First-principles data

At the PET-OMat-S (machine-learned potential) level, trigonal NbMoS4 (No. 164) (remark: doubtful: it includes the strain energy of another functional's geometry) shows a formation energy of -0.93 eV per atom. At the r2SCAN+rVV10 level, orthorhombic NaIn2I3 (No. 71) shows a formation energy of -0.79 eV per atom.